First-principles data

Crystal; Space group; Method; Result
monoclinic BeZn2SeTeS; Cm, No. 8; PET-OMat-S (machine-learned potential); cell volume V (Z = 4) 531.0 Å³
Li2GeS3; Imm2; r2SCAN meta-GGA; "cell volume V 241.7 Å³; number of formula units Z 2; volume per atom 20.14 Å³"
In3PAs2; P3m1; DFT (PBE); "cell volume V 170.2 Å³; number of atoms in the cell 6"
rhombohedral Cs3Li2Al3TiF18; R3m, No. 160; r2SCAN meta-GGA; cell volume V (hexagonal axes, 81 atoms) 1341 Å³
orthorhombic Ga4Sb3As; Amm2, No. 38; DFT (PBEsol); "cell volume V 459.2 Å³; number of atoms in the cell 16; volume per atom 28.70 Å³"
monoclinic BeSnPSb; Cc, No. 9; PBE0; cell volume V (16 atoms) 373.5 Å³
rhombohedral BiSbSe3; R3m, No. 160; PBE+D3(BJ); "cell volume V (hexagonal axes, 15 atoms) 407.9 Å³; volume per atom 27.20 Å³"
triclinic NbHBr6; P-1, No. 2; r2SCAN+rVV10; "cell volume V 224.4 Å³; number of formula units Z 1"
low cristobalite (SiO2); -; non-SCC DFTB (tight binding); cell volume V (Z = 4) 162.2 Å³
monoclinic Cd3SSeTe; Cm, No. 8; Stillinger-Weber (force field); "cell volume V 343.3 Å³; number of formula units Z 2"
monoclinic SrSc2O4; P21/m, No. 11; r2SCAN meta-GGA; cell volume V (14 atoms) 201.7 Å³
filled skutterudite CeRu4Sb12; -; r2SCAN0; "cell volume V 789.5 Å³; number of atoms in the cell 34; volume per atom 23.22 Å³"